When Heusler Fe2CrAl is calculated with r2SCAN, with independent particles, the film's extinction coefficient k at 193 nm is 1.79 and the film's refractive index n at 193 nm is 1.61.